Cu(S) solid solution | DFT (r2SCAN) | slope of the stacking-fault energy: -9.197 mJ/m² per at.% | stacking-fault energy of the pure metal: 51.074 mJ/m² | volume added per dissolved atom: 3.911 Å³